Task: estimate the DFT-r2SCAN result for CaB<sub>12</sub>H<sub>12</sub> (space group C2/c) (remark: elastically unstable).
Answer: C44 8.7 GPa, C55 16.9 GPa, C66 -0.6 GPa, C15 -0.6 GPa, C25 0.6 GPa and C35 2.1 GPa

Q: What does DFT-r2SCAN give for La<sub>2</sub>Co<sub>2</sub>SnGeC (space group Cm)?
A: The C11 is 102 GPa, the C12 is 69.1 GPa, the C13 is 52.5 GPa, the C22 is 194 GPa, the C23 is 59.8 GPa and the C33 is 152 GPa.

Q: What does DFT-r2SCAN give for Mg<sub>16</sub>AuAl<sub>12</sub> (space group Cm)?
A: The C46 is -2.1 GPa.

Task: estimate the DFT-r2SCAN result for La2RhCuGe4 (space group Amm2).
Answer: C11 141 GPa, C12 70.8 GPa, C13 79.9 GPa, C22 135 GPa, C23 65.8 GPa and C33 166 GPa

Q: What does DFT-r2SCAN give for MnNiAs<sub>4</sub> (space group P2/m)?
A: The C44 is 49.8 GPa, the C55 is 83.1 GPa, the C66 is 78.7 GPa, the C15 is -10.1 GPa, the C25 is 1.8 GPa and the C35 is 8.2 GPa.

Task: estimate the DFT-r2SCAN result for CuSn(SO<sub>4</sub>)<sub>2</sub> (space group P-1).
Answer: C11 160 GPa, C12 54.1 GPa, C13 50.2 GPa, C22 94.8 GPa, C23 42.5 GPa and C33 76.4 GPa

Q: What does DFT-r2SCAN give for LiSmGe (space group P-62m)?
A: The C11 is 105 GPa, the C12 is 30.4 GPa, the C13 is 37.2 GPa, the C33 is 133 GPa and the C44 is 59.1 GPa.

Q: What does DFT-r2SCAN give for Pt<sub>5</sub>P<sub>2</sub> (space group C2/c)?
A: The C46 is 6.8 GPa.

Q: What does r2SCAN+rVV10 give for Ba2GaSbAs (space group P21/m)?
A: The C46 is -3.8 GPa.

Q: What does r2SCAN+U give for Mn<sub>2</sub>P<sub>2</sub>O<sub>7</sub> (space group P2<sub>1</sub>/c)?
A: The C46 is -14.8 GPa.

Task: estimate the DFT-r2SCAN result for Zr<sub>2</sub>Zn<sub>2</sub>Sn (space group Cmmm).
Answer: C11 199 GPa, C12 59.0 GPa, C13 88.3 GPa, C22 215 GPa, C23 75.4 GPa and C33 159 GPa

Task: estimate the DFT-r2SCAN result for Y<sub>6</sub>As<sub>3</sub>P<sub>2</sub>Se (space group C2/m).
Answer: C46 -8.8 GPa